Calculated properties

orthorhombic Gd2W3O12 in Pbcn | r2SCAN meta-GGA | maximum phonon frequency: 1013 cm^-1 | arithmetic mean of the phonon frequencies: 355 cm^-1 | Debye temperature from the mean phonon frequency: 681 K | largest gap in the vibrational density of states (VDOS): 469 cm^-1 | vibrational zero-point energy: 66.0 meV/atom | isochoric specific heat capacity (298 K): 0.305 J/g·K
monoclinic BiO2 in C2/c | r2SCAN meta-GGA | maximum phonon frequency: 672 cm^-1 | arithmetic mean of the phonon frequencies: 300 cm^-1 | Debye temperature from the mean phonon frequency: 576 K | largest gap in the vibrational density of states (VDOS): 12 cm^-1 | vibrational zero-point energy: 55.8 meV/atom | isochoric specific heat capacity (298 K): 0.253 J/g·K
CaLaO2(O2) in Cm | r2SCAN meta-GGA (remark: may be too low, without LO-TO splitting) | maximum phonon frequency: 1137 cm^-1
cubic Ca3NF3 in Pm-3m | r2SCAN meta-GGA | maximum phonon frequency: 550 cm^-1 | ωLO,max at Γ: 548 cm^-1 | arithmetic mean of the phonon frequencies: 254 cm^-1 | Debye temperature from the mean phonon frequency: 487 K | largest gap in the vibrational density of states (VDOS): 0 cm^-1 | vibrational zero-point energy: 47.2 meV/atom
monoclinic PbSO3 in P21/m | r2SCAN meta-GGA | maximum phonon frequency: 1003 cm^-1 | ωLO,max at Γ: 1003 cm^-1 | arithmetic mean of the phonon frequencies: 361 cm^-1 | Debye temperature from the mean phonon frequency: 692 K | largest gap in the vibrational density of states (VDOS): 210 cm^-1 | vibrational zero-point energy: 67.1 meV/atom
cubic SrSiO3 in Pm-3m | r2SCAN meta-GGA | maximum phonon frequency: 829 cm^-1 | ωLO,max at Γ: 783 cm^-1 | arithmetic mean of the phonon frequencies: 405 cm^-1 | Debye temperature from the mean phonon frequency: 777 K | largest gap in the vibrational density of states (VDOS): 0 cm^-1 | vibrational zero-point energy: 75.4 meV/atom
monoclinic InSnTe3 in C2/m | r²SCAN+rVV10 | maximum phonon frequency: 171 cm^-1 | arithmetic mean of the phonon frequencies: 89 cm^-1 | Debye temperature from the mean phonon frequency: 171 K | largest gap in the vibrational density of states (VDOS): 0 cm^-1 | vibrational zero-point energy: 16.6 meV/atom | isochoric specific heat capacity (298 K): 0.199 J/g·K
rhombohedral Lu2O3 in R-3c | r2SCAN meta-GGA | maximum phonon frequency: 616 cm^-1 | arithmetic mean of the phonon frequencies: 305 cm^-1 | Debye temperature from the mean phonon frequency: 584 K | largest gap in the vibrational density of states (VDOS): 37 cm^-1 | vibrational zero-point energy: 56.7 meV/atom | isochoric specific heat capacity (298 K): 0.255 J/g·K; vs lab value: Lu2O3 (Mn2O3 type, Ia-3): Debye temperature 376.1 K (polycrystal, 293 K, from elastic constants, 96% dense)